Calculated properties

Task: estimate the r2SCAN+rVV10 result for SnNbF₇ (space group P2₁/m).
Answer: E_hull 0.0 meV per atom, cohesive energy per atom 4.92 eV atom⁻¹, density ρ 4.81 g/cm^3 and formation energy per atom including spin-orbit coupling -3.084 eV atom⁻¹

Task: estimate the r2SCAN result for Tb2Co7B3 (space group P6/mmm).
Answer: E_hull 38 meV per atom, density ρ 9.17 g/cm^3 and net magnetisation without the 4f contribution 5.63 μB per formula unit

Task: estimate the r2SCAN+rVV10 result for C₃₀H₄₈O (space group P1).
Answer: E_hull 82 meV per atom, cohesive energy per atom 4.53 eV atom⁻¹ and density ρ 1.21 g/cm^3

Q: What does r2SCAN give for CsSrHF2 (space group P4/mmm)?
A: The E_hull is 40 meV per atom, the cohesive energy per atom is 3.92 eV atom⁻¹ and the density ρ is 3.94 g/cm^3.